Ag3InP2O8 (C2/m) by r2SCAN+rVV10 → magnetic moment per formula unit 0.00 μB
ZrNaCsF6 (F-43m) by DFT-r2SCAN → magnetic moment per formula unit 0.00 μB
MoCr3 (Cmcm) by DFT-r2SCAN → magnetic moment per formula unit 0.11 μB
ilmenite-type NiMnO3 by PBEsol+U → magnetic moment per formula unit 1.0 μB